Calculated properties

Q: What does r2SCAN give for hocartite (Ag$_{2}$FeSnS$_{4}$)?
A: The mass per unit volume is 4.71 g/cm³, the E$_{compound}$ − E$_{competing}$ phases is 24 meV atom⁻¹ and the cohesive energy (E$_{coh}$) is 3.57 eV atom⁻¹.
In experiments on it, the density is 4.77 g/cm³ (hocartite, tetragonal).

Task: estimate the r2SCAN result for MnV$_{4}$O$_{5}$ (manganese vanadium oxide) [C2/m].
Answer: mass per unit volume 5.67 g/cm³, E$_{compound}$ − E$_{competing}$ phases 87 meV atom⁻¹ and cohesive energy (E$_{coh}$) 5.77 eV atom⁻¹

Q: What does r2SCAN give for titanite-type CaAlTaO$_{5}$?
A: The mass per unit volume is 5.41 g/cm³, the E$_{compound}$ − E$_{competing}$ phases is 6 meV atom⁻¹ and the cohesive energy (E$_{coh}$) is 6.78 eV atom⁻¹.

Q: What does r2SCAN give for RaPt2 [Fd-3m]?
A: The mass per unit volume is 15.31 g/cm³, the E$_{compound}$ − E$_{competing}$ phases is 29 meV atom⁻¹, the cohesive energy (E$_{coh}$) is 4.96 eV atom⁻¹ and the total density of states (TDOS) at E$_{F}$ is 0.49 per eV per atom.

Q: What does r2SCAN give for VZnAl2 [P4/mmm]?
A: The mass per unit volume is 5.03 g/cm³ and the cohesive energy (E$_{coh}$) is 3.54 eV atom⁻¹.

Task: estimate the r2SCAN result for MgRh4Ir4 [P-3m1].
Answer: mass per unit volume 15.81 g/cm³, E$_{compound}$ − E$_{competing}$ phases 6 meV atom⁻¹, cohesive energy (E$_{coh}$) 5.92 eV atom⁻¹ and total density of states (TDOS) at E$_{F}$ 0.82 per eV per atom

Q: What does r2SCAN give for Si3P2 [C2/m]?
A: The mass per unit volume is 2.13 g/cm³ and the cohesive energy (E$_{coh}$) is 4.27 eV atom⁻¹.

Q: What does r2SCAN+rVV10 give for KLaGeS$_{4}$ [P2$_{1}$]?
A: The mass per unit volume is 3.43 g/cm³, the E$_{compound}$ − E$_{competing}$ phases is -26 meV atom⁻¹ and the cohesive energy (E$_{coh}$) is 4.60 eV atom⁻¹.